First-principles data

At the HSE06+D3(BJ) level, Nb2CSTe [Cm] shows a cell volume V of 163.6 Å³, a number of atoms in the cell of 10 and a volume per atom of 16.36 Å³.
At the r2SCAN level, TiCrNi6 [Pmm2, No. 25] shows a cell volume V (8 atoms) of 89.50 Å³.
According to vdW-DF3-opt2, Sn3Se4TeS [Cm, No. 8] has a cell volume V (18 atoms) of 479.0 Å³.
At the PBEsol level, Co7Cu [Fm-3m, No. 225] shows a cell volume V of 334.5 Å³ and a number of atoms in the cell of 32.
According to MACE-MPA-0 (machine-learned potential), ordered Sn0.5Si0.5S2 [Fmm2, No. 42] has a cell volume V (48 atoms) of 1432 Å³ and a volume per atom of 29.84 Å³.
According to r2SCANh, Ca6La6ScAl12Hf6SbO48 [R-3] has a cell volume V (hexagonal axes, 240 atoms) of 3034 Å³.
According to MS-B86bl, CsPCl6 [F-43m, No. 216] has a cell volume V (32 atoms) of 1312 Å³.
At the LDA level, InLa2Zn3Al4 [P-4m2, No. 115] shows a cell volume V of 196.4 Å³ and a number of formula units Z of 1.